DFT results

tetragonal TiNbMoGa (P4mm, no. 99) was studied in r2SCAN, where its product of resistivity and electron mean free path along the least favourable axis equals 24.9 ×10⁻¹⁶ Ω m². Cs3Li2CuSeS2 (Pmma) was studied in rev-vdW-DF2, where its mass per unit volume equals 3.98 g/cm3 and its energy above the convex hull of competing phases equals 41 meV/atom. Within r2SCAN, rhombohedral Zr3Al4C6 (R-3m, no. 166) is found to have a shear modulus μ of 143 GPa and a modulus of elasticity of 346 GPa. Within r2SCAN, BiIrTe (P213) (at 300 K) is found to have a cubic force at classical thermal amplitudes (% of harmonic) of 13, a 100 × τ_4ph⁻¹/τ_total⁻¹ for heat-carrying modes of 4 and a coherences' conductivity κC as a percentage of total lattice thermal conductivity of 0.00. A (110) slab of cubic AgAt (F-43m, no. 216) (slab thickness = 14.1 Å) was studied in PBEsol, where its surface energy σ equals 0.06 J m⁻². La8Ir3AuTe4 (R-3m) was studied in r2SCAN+rVV10, where its absorption cross section per particle volume (C_abs/V) for a small sphere immersed in water, 400 to 700 nm equals 8.6 μm²/μm³ and its absorption cross section per particle volume (C_abs/V) for a small sphere immersed in water, 700 to 1350 nm equals 11 μm²/μm³. Within r2SCAN+rVV10, triclinic C19H17NS2 (P-1, no. 2) is found to have a density of states effective mass for electrons of 5.5 mₑ, a conduction-band effective DOS at 300 K of 3.2e+20 per cm³, an energy separation to the next conduction band of 0.07 eV, a mh of 8.4 mₑ, a mdh* of 9.0 mₑ and an effective density of states for holes at T = 300 K of 6.8e+20 per cm³. triclinic C7H10N6O8S (P-1, no. 2) was studied in r2SCAN+rVV10, where its hole effective mass at 3° from [101] equals 18 mₑ.